Calculated properties

formula & space group & case & method & result \\
\hline
TiCu2Ga & F-43m & - & hybrid DFT (HSE06) & lowest optical phonon at the zone centre (negative if imaginary) 159.0 cm⁻¹ \\
CsIrSe$_{2}$ & P6$_{3}$/mmc & - & DFT (PBEsol) & lowest optical phonon at the zone centre (negative if imaginary) 33.52 cm⁻¹ \\
AlIrTi & P-62m & - & DFT (PBEsol) & lowest optical phonon at the zone centre (negative if imaginary) 84.48 cm⁻¹ \\
InN$_{2}$Sc & Pmm2 & - & DFT (r2SCAN) & lowest optical phonon at the zone centre (negative if imaginary) 97.08 cm⁻¹; mean lattice thermal conductivity at 300 K 11.61 W/(m K); mean lattice thermal conductivity at 300 K with a single isotope of each element 11.62 W/(m K) \\
RhRuScZr & F-43m & - & DFT (r2SCAN) & lowest optical phonon at the zone centre (negative if imaginary) 169.5 cm⁻¹ \\
AlCu & P6/mmm & -1.2% uniaxial strain along [1-100] & hybrid DFT (HSE06) & lowest optical phonon at the zone centre (negative if imaginary) 63.21 cm⁻¹ \\
orthorhombic CsPbBr3 & Pnma & +2.4% uniaxial strain along [100] & DFT (r2SCAN) & lowest optical phonon at the zone centre (negative if imaginary) 18.82 cm⁻¹; mean electronic relative permittivity 3.602; long-wavelength refractive index (mean over directions) 1.898 \\
GeO$_{4}$Sn & I-4m2 & 10 GPa & DFT (PBEsol) & lowest optical phonon at the zone centre (negative if imaginary) 162.5 cm⁻¹ \\
Sc$_{2}$ZnZr & P4/mmm & - & hybrid DFT (HSE06) & lowest optical phonon at the zone centre (negative if imaginary) 119.5 cm⁻¹ \\
Al$_{2}$BIn$_{3}$Sb$_{6}$ & Pmm2 & - & PET-MAD-S 1.6 (machine-learned potential) & lowest optical phonon at the zone centre (negative if imaginary) 35.13 cm⁻¹ \\
Ru$_{3}$Ti$_{4}$W & P4/mmm & same cell size and shape as Ti$_{4}$WCo$_{3}$ & hybrid DFT (HSE06) & lowest optical phonon at the zone centre (negative if imaginary) 87.27 cm⁻¹ \\
CdS$_{2}$Sn & P4/mmm & - & optB88-vdW & lowest optical phonon at the zone centre (negative if imaginary) 38.67 cm⁻¹ \\